DFT results

L12 Pd3Fe by SevenNet-l3i5 (machine-learned potential) → unit cell volume 59.22 Å³, number of atoms in the cell 4, volume per atom 14.81 Å³
tetragonal Zr3CN2 in I4/mmm by PET-MAD-S 1.6 (machine-learned potential) → unit cell volume 149.6 Å³, number of formula units Z 2, volume per atom 12.47 Å³
rhombohedral La2TeI2 in R-3m by vdW-DF-cx → unit cell volume (hexagonal axes, 15 atoms) 563.9 Å³, volume per atom 37.59 Å³
monoclinic TaCrP8 in C2 by PET-OMat-S (machine-learned potential) → unit cell volume (20 atoms) 321.5 Å³
tetragonal Ti5Nb4Ir in P4/mmm by r²SCAN-L → unit cell volume (Z = 1) 169.1 Å³
orthorhombic CTe2 in Pnma by r²SCAN+D3(BJ) → unit cell volume (Z = 4) 418.3 Å³
tetragonal TiNi5Sb in P4/mmm by DFT-r2SCAN → unit cell volume (Z = 1) 92.75 Å³
tetragonal La2HfO2 in I4/mmm by AM05 → unit cell volume (Z = 2) 239.5 Å³, volume per atom 23.95 Å³
tetragonal WZn2Ga in P4/mmm by DFT-HSE06 → unit cell volume 57.98 Å³, number of atoms in the cell 4
cubic ZnSe by DFT-PBEsol → unit cell volume (Z = 4) 178.6 Å³
triclinic Zr2MoW3O16 in P1 by DFT-PBEsol → unit cell volume 279.7 Å³, number of formula units Z 1
orthorhombic AgTaSe2S in Cmc2_1 by PET-OMAD-S (machine-learned potential) → unit cell volume 390.7 Å³, number of formula units Z 4
rhombohedral MgNb2C in R3m by r²SCAN+rVV10 → unit cell volume (hexagonal axes) 191.1 Å³, number of formula units Z 3
hexagonal Hf2OsAl3 in P6_3/mmc by HISS → unit cell volume 198.6 Å³, number of atoms in the cell 12
trigonal ZrHf3Al2C2 in P3m1 by vdW-DF2 → unit cell volume 140.8 Å³, number of formula units Z 1
zincblende MgTe by PET-OMat-S (machine-learned potential) → unit cell volume (8 atoms) 276.3 Å³
cubic Ag2Se in Pn-3m by TM → unit cell volume 176.0 Å³, number of formula units Z 2
tetragonal K2CaTiO4 in I-4 by DFT-r2SCAN → unit cell volume (Z = 2) 288.3 Å³
orthorhombic Zr3Ru6SnGe2 in Immm by DFT-r2SCAN → unit cell volume (24 atoms) 377.0 Å³
tetragonal Mg3CdS4 in I-42m by r²SCAN+rVV10 → unit cell volume 369.4 Å³, number of formula units Z 2
BaZrN2 in P4/nmm by PET-OMat-S (machine-learned potential) → unit cell volume (8 atoms) 148.8 Å³
orthorhombic Ag2InCl3 in Immm by rMS-RPBEl (remark: doubtful: it relaxed to a cell whose proportions differ from the given one's by over 8%) → unit cell volume (Z = 2) 336.0 Å³, volume per atom 28.00 Å³
trigonal Mg3Pd4Al2 in P-3m1 by r²SCAN+SOC → unit cell volume (Z = 1) 138.5 Å³, volume per atom 15.39 Å³
orthorhombic Ti4FeBSi in Cmc2_1 by DFT-PBE → unit cell volume 754.9 Å³, number of atoms in the cell 56
orthorhombic Mn2GaO4 in Imma by r²SCAN+U → unit cell volume 308.6 Å³, number of atoms in the cell 28
tetragonal CaAg3Si in I4mm by PET-OMat-S (machine-learned potential) → unit cell volume 211.6 Å³, number of atoms in the cell 10, volume per atom 21.16 Å³
trigonal MoNiP8 in P-31c by DFT-r2SCAN → unit cell volume 295.0 Å³, number of formula units Z 2
trigonal SrCu2Sb2 in P-3m1 by DFT-PBEsol → unit cell volume (Z = 1) 119.2 Å³, volume per atom 23.84 Å³
tetragonal VFePtPd in I-4m2 by PET-OMat-S (machine-learned potential) → unit cell volume 112.1 Å³, number of formula units Z 2
hexagonal Mn6AlSn in P-6m2 by PET-OMat-S (machine-learned potential) (remark: not the ground state) → unit cell volume (Z = 1) 106.4 Å³
orthorhombic YNb15B16 in Cmm2 by DFT-r2SCAN → unit cell volume 746.2 Å³, number of formula units Z 2, volume per atom 11.66 Å³
hexagonal TiTa5B12 in P6/mmm by DFT-r2SCAN → unit cell volume (Z = 1) 162.2 Å³, volume per atom 9.010 Å³